Calculated properties

crystal; space group; theory; result
tetragonal Ag1 Pt1 Sr2; #123; r2SCAN meta-GGA; "interband ε2 (3 eV) 6.4; interband ε2 (5 eV) 3.1"
orthorhombic Al4 O1 Si6 Sr10; #71; r2SCAN meta-GGA; "interband ε2 (3 eV) 9.3; interband ε2 (5 eV) 5.8"
tetragonal Cr4 Mn1 V3; #123; r2SCAN meta-GGA; "interband ε2 (3 eV) 30; interband ε2 (5 eV) 9.9"
monoclinic Al1 Ge2 Sc2; #12; r2SCAN meta-GGA; "interband ε2 (0.5 eV) 56; interband ε2 (0.75 eV) 40; interband ε2 (1 eV) 28; interband ε2 (1.25 eV) 28; interband ε2 (1.5 eV) 27; interband ε2 (2 eV) 20"
Y4MgZn2Ga; R-3m; r2SCAN meta-GGA; "interband ε2 (0.5 eV) 19; interband ε2 (0.75 eV) 9.4; interband ε2 (1 eV) 14; interband ε2 (1.25 eV) 20; interband ε2 (1.5 eV) 20; interband ε2 (2 eV) 20"
orthorhombic Ga1 Ir5 Zr2; #55; r2SCAN meta-GGA; "interband ε2 (3 eV) 28; interband ε2 (5 eV) 13"
tetragonal Ba1 Cu6 Si2; #123; r2SCAN meta-GGA; "interband ε2 (3 eV) 6.1; interband ε2 (5 eV) 6.2"
orthorhombic Bi6 In5; #71; r2SCAN+rVV10; "interband ε2 (0.5 eV) 133; interband ε2 (0.75 eV) 99; interband ε2 (1 eV) 74; interband ε2 (1.25 eV) 53; interband ε2 (1.5 eV) 45; interband ε2 (2 eV) 29"
orthorhombic Cd1 Pt2 Sr2; #71; r2SCAN meta-GGA; "interband ε2 (0.5 eV) 18; interband ε2 (0.75 eV) 26; interband ε2 (1 eV) 22; interband ε2 (1.25 eV) 13; interband ε2 (1.5 eV) 11; interband ε2 (2 eV) 10"
tetragonal Ru1 Se1; #129; r2SCAN+rVV10; "interband ε2 (0.5 eV) 6.0; interband ε2 (0.75 eV) 6.4; interband ε2 (1 eV) 8.4; interband ε2 (1.25 eV) 8.2; interband ε2 (1.5 eV) 8.5; interband ε2 (2 eV) 18"
orthorhombic In1 Lu2 Ni2; #65; r2SCAN meta-GGA; "interband ε2 (0.5 eV) 70; interband ε2 (0.75 eV) 45; interband ε2 (1 eV) 28; interband ε2 (1.25 eV) 22; interband ε2 (1.5 eV) 23; interband ε2 (2 eV) 14"
hexagonal Ge1 Si2 Sr2 Zn1; #194; r2SCAN meta-GGA; "interband ε2 (3 eV) 16; interband ε2 (5 eV) 6.0"
ZrFe3Ge2; P63/mmc; r2SCAN meta-GGA; "interband ε2 (3 eV) 11; interband ε2 (5 eV) 9.9"
tetragonal Ce2 Ge2 In1; #127; r2SCAN meta-GGA; "interband ε2 (0.5 eV) 45; interband ε2 (0.75 eV) 33; interband ε2 (1 eV) 29; interband ε2 (1.25 eV) 26; interband ε2 (1.5 eV) 24; interband ε2 (2 eV) 22"
Ba3(CN2)2; Immm; r2SCAN meta-GGA; "interband ε2 (3 eV) 1.5; interband ε2 (5 eV) 1.8"
tetragonal Ag3 Au4 Ge1; #139; r2SCAN meta-GGA; "interband ε2 (0.5 eV) 84; interband ε2 (0.75 eV) 38; interband ε2 (1 eV) 36; interband ε2 (1.25 eV) 37; interband ε2 (1.5 eV) 22; interband ε2 (2 eV) 15"